Calculated properties

[PET-OMat-S (machine-learned potential)] V7Ge (vanadium germanide) [#139] (remark: without LO-TO splitting): top optical phonon = 282 cm-1
[PBEsol] Pd5ZnP (palladium zinc phosphide) [#123]: phonon-limited resistivity at 300 K = 13.4 μΩ cm
[r2SCAN+rVV10 and r2SCAN] Ba2BiAlS5 (barium bismuth aluminum sulfide) [#36]: electron Frohlich coupling = 2.57, electron polaron binding = 73 meV, hole Frohlich coupling = 3.13, hole polaron binding = 91 meV, hole polaron mass = 2.7 m_e, mean longitudinal polar phonon = 28 meV
[r2SCAN] Ru5Si3 [Pbam]: phonon-limited resistivity at 300 K = 76.0 μΩ cm
[HSE06+D3] kesterite-type SnZnCu2S4: calculated band gap = 1.54 eV
[r2SCAN] Zr-Nb-Cu compound ZrNbCu [#129]: interband ε2 (0.5 eV) = 61, interband ε2 (0.75 eV) = 35, interband ε2 (1 eV) = 31, interband ε2 (1.25 eV) = 27, interband ε2 (1.5 eV) = 25, interband ε2 (2 eV) = 25
[HSE06] Ga3BN4 [#8]: electronic permittivity = 5.14, lowest optical vibration at Γ = -120 cm⁻¹, highest vibration at Γ, with the longitudinal shift = 976 cm⁻¹
[r2SCAN+U shifted to the HSE06 gap] CoMgSi2O6 [#15]: refractive index at 589 nm (at 29° from c) = 1.69, refractive index at 589 nm (along b) = 1.70, refractive index at 589 nm (at 51° from a) = 1.70
[PBEsol] Pt2Rb8AsP3 [#8]: density of states within about 0.4 eV of the Fermi level = 0.690 states/eV per atom, energy of mixing from Rb4PtAs2 and Rb4PtP2 in the R-3m structure = -0.094 meV/atom
[r2SCAN] Rh-Ga compound Rh3Ga [#139]: bulk modulus = 241 GPa
[r2SCAN+rVV10] a-(In2O3)0.6(HfO2)0.4 (remark: a learned potential made the glass): density = 7.56 g/cm³
[r2SCAN] Cu4La5As4O4Cl2 [#139]: unscreened plasma energy of free electrons = 2.07 eV, least unscreened plasma energy over polarisations = 0.01 eV, lowest plasmon = 1.06 eV, width of clear window above plasmon = 0.00 eV, sunlight absorbed by an opaque piece = 64 %, daylight through a 10 nm film = 36 %
[r2SCAN] ZrHfSrBaO6 [#216]: mean Bader charge (Ba) = 1.57 e, mean Bader charge (Sr) = 1.65 e, mean Bader charge (Hf) = 2.68 e, mean Bader charge (Zr) = 2.65 e, mean Bader charge (O) = -1.43 e
[r2SCAN] Pd6Sn2Ge [P-62m]: nearest neighbours (Pd–Ge) = 2.49 Å, nearest neighbours (Pd–Sn) = 2.65 Å
[r2SCAN+rVV10] CrSnS3 (chromium tin sulfide) [#148]: energy of formation = -0.73 eV/atom
[RPBE] Nb3SiC [#63], compare: mixture: volume in RPBE = 14.69 Å³ per atom, formation energy in RPBE = -0.631 eV per atom
[r2SCAN] BiAlWO6 (bismuth aluminum tungsten oxide) [#33]: volume = 11.7 Å³/atom
[r2SCAN with HSE06 band edges] Li5AlO4 (lithium aluminum oxide) [#61], Fe_Li defect, 8c position, (x, y, z) = (0.17, 0.62, 0.61): transition level above valence band (+2/+1) = 1.91 eV, transition level below conduction band (+2/+1) = 4.72 eV, transition level above valence band (+1/0) = 4.53 eV, transition level below conduction band (+1/0) = 2.10 eV, transition level above valence band (0/-1) = 6.01 eV, transition level below conduction band (0/-1) = 0.62 eV
[r2SCAN+U] CrSnRuO6 (chromium tin ruthenium oxide) [#102], T/K = 600: lattice thermal conductivity = 10 W/(m K), isotopically pure lattice thermal conductivity = 10 W/(m K), lattice thermal conductivity in 100 nm grains = 6.6 W/(m K), lattice thermal diffusivity = 2.9 mm²/s, isochoric heat capacity = 3.48 MJ/(m³ K), heat capacity weighted anharmonic linewidth percent of frequency = 2.1
[r2SCAN+rVV10 with HSE06 band edges] Ta6S (10-1) (C2/c)/Zr3GeO8 (001) (I-42m) stack (remark: this method failed a lab check: a barrier's change between two metals on one substrate): electron barrier = 1.12 eV, hole barrier = 4.60 eV
[r2SCAN+D3(BJ)] C7H6N4S [#2]: energy of formation = 0.08 eV/atom
[PBEsol] SnPbSi6C4Ge4 [Amm2]: volume = 16.7 Å³/atom
[r2SCAN with HSE06's shift] a-Si0.56B0.44O0.746N0.689 (remark: a learned potential made the glass): calculated Tauc gap = 5.18 eV, refractive index at 633 nm = 1.747
[r2SCAN] CaPd9Sn2 [P4/mmm]: resistivity times mean free path along worst axis = 23.4 ×10⁻¹⁶ Ω m²
[r2SCAN] Ag2AlF6 [P21/c]: energy of formation = -2.39 eV/atom
[r2SCAN+rVV10] Ca2AcPaSb4 [P2/m]: nearest neighbours (Pa–Sb) = 3.06 Å, nearest neighbours (Ca–Sb) = 3.14 Å, nearest neighbours (Ac–Sb) = 3.29 Å
[HSE06] W-Ni compound WNi2 [#71]: calculated band gap = 0.00 eV
[HSE06] HfO2 (hafnium oxide) [#31], +2.25% shear, axes [100] and [010]: calculated band gap = 5.46 eV; vs experimental value: HfO2 (phase not stated): band gap = 5.6 eV (approximate, gate dielectric)
[HSE06+D3(BJ)] WNb2S5Se [#8]: density of states within about 0.2 eV of the Fermi level = 0.472 states/eV per atom
[r2SCAN+rVV10] C26H26N2O3S [P1]: energy above hull = 177 meV/atom, cohesive energy = 5.00 eV/atom, density = 1.40 g/cm³
[r2SCAN+U+rVV10] Cs3Fe2Br9 (cesium iron bromide) [#194]: highest phonon frequency = 254 cm-1, highest longitudinal phonon frequency at gamma = 253 cm-1, mean phonon frequency = 100 cm-1, Debye temperature of the mean phonon frequency = 192 K, widest phonon gap = 36 cm-1, zero point energy = 18.6 meV/atom
[r2SCAN shifted to the HSE06 gap] MoLaBO6 [#4]: refractive index at 589 nm (along b) = 2.04, refractive index at 589 nm (at 17° from c) = 2.05, refractive index at 589 nm (at 25° from a) = 2.06